Simulation summary

formula  space group  system  functional  result
CuRb3O2  P41212, #92  -  r2SCAN+rVV10  bulk modulus 27 GPa
Ga3RbCl8  C2/m, #12  -  r2SCAN+rVV10  distance to the convex hull 44 meV atom⁻¹; atomisation energy per atom 3.19 eV atom⁻¹; mass density 2.68 g/cc
Ca2LaTaN4  Pmn21  electrons  r2SCAN+SOC  thermopower at 600 K for a doping level of 1e+18 cm⁻³ -616 uV/K; thermopower at 600 K for a doping level of 1e+19 cm⁻³ -418 uV/K; thermopower at 600 K for a doping level of 1e+20 cm⁻³ -228 uV/K; thermopower at 600 K for a doping level of 1e+21 cm⁻³ -89 uV/K
tetragonal zirconia(100) on a trigonal SrMg2As2(10-11) substrate  -  -  r2SCAN+rVV10 with HSE06 band edges  VBO (ZrO2 relative to SrMg2As2) -3.71 eV; CBO (ZrO2 relative to SrMg2As2) 0.13 eV
C27H27NO4  P1, #1  -  r2SCAN+SOC  magnitude of the valence-band spin splitting 0.00 meV; conduction-electron spin splitting 0.00 meV
Ba(BF4)2  C2/m  -  DFT (r2SCAN)  absolute value of the nuclear quadrupole coupling constant of boron 0.168 MHz; position of the highest-frequency peak in the boron NQR spectrum 0.094 MHz
MoWTaHf  Cmm2, #35  -  PET-OMat-S (machine-learned potential)  minimum optical phonon frequency ω_min at the Γ point (imaginary modes negative) 66.09 cm^-1
MnBiSe2Br  C2/m, #12  -  r2SCAN+rVV10  distance to the convex hull 0.0 meV atom⁻¹; atomisation energy per atom 3.36 eV atom⁻¹; mass density 6.50 g/cc; heat of formation with spin-orbit effects included -0.730 eV atom⁻¹